Calculated properties

At the PET-MAD-S 1.6 (machine-learned potential) level, Ga₄CuIrBa₂ (Amm2) shows a volume of the unit cell of 368.7 Å³, a number of formula units Z of 2 and a volume per atom of 23.05 Å³.

According to HSE06+D3, GaInNa₂Te₄ (I4̄) has a conventional cell volume (16 atoms) of 526.9 Å³.

At the r²SCAN level, Sc₃Ge (Pm3̄m) shows a unit cell volume of 83.08 Å³ and a number of formula units Z of 1.

According to rev-vdW-DF2, PtTe (R3̄m) has a cell volume V (hexagonal axes) of 277.9 Å³, a number of formula units Z of 6 and a volume per atom of 23.16 Å³.

At the r²SCAN level, URe2 (Fd-3m) (remark: doubtful) shows a cell volume V of 437.1 Å³ and a number of formula units Z of 8.

According to r²SCAN+rVV10, NiPbBr₆ (P4₂/m) has a unit cell volume of 456.6 Å³, a number of atoms in the cell of 16 and a volume per atom of 28.54 Å³.

At the TM level, Zr2InC (R-3m) shows a volume of the conventional unit cell (hexagonal axes) of 216.5 Å³ and a number of atoms in the cell of 12.

According to PBEsol, IrNaS₂ (P3̄m1) has a cell volume of 71.29 Å³ and a number of formula units Z of 1.

At the r²SCAN+U level, Cr₄Cu₈Ge₇O₂₄ (P2/m) shows a unit cell volume (43 atoms) of 502.2 Å³.

According to r²SCAN+rVV10, Np₂RhRb₂S₆ (C2/m) has a conventional cell volume of 595.3 Å³ and a number of atoms in the cell of 22.

At the PET-MAD-S 1.6+D3(BJ) (machine-learned potential) level, WZ indium phosphide shows a unit cell volume (4 atoms) of 101.4 Å³.

At the r²SCAN+D3(BJ) level, Ga₂CuAsSe₂ (I4̄m2) shows a unit cell volume of 261.6 Å³, a number of formula units Z of 2 and a volume per atom of 21.80 Å³.